YSc$_2$Al$_9$ (P4/mmm), temperature: 300
functional: self-consistent phonons (a learned potential corrected by r2SCAN, on DFT's structure as the potential relaxed it when warm)
minimum static SCPH frequency in the supercell at 300 K with a machine-learned potential corrected to r2SCAN: 60 cm⁻¹
static frequency of the softest cell-doubling mode at 300 K (SCPH, r2SCAN-corrected potential): 60 cm⁻¹
static SCPH frequency of the lowest zone-center optical mode at 300 K using an r2SCAN-corrected MLIP: 117 cm⁻¹
σ^A (300 K, SCPH, r²SCAN-corrected MLIP, incl. zero-point motion): 0.15
volume at 300 K from SCPH with an r2SCAN-corrected machine-learned potential: 17.98 Å^3/atom
vibrational free energy F$_{vib}$ at T = 300 K (SCPH, r²SCAN-corrected ML potential): 11.0 meV/atom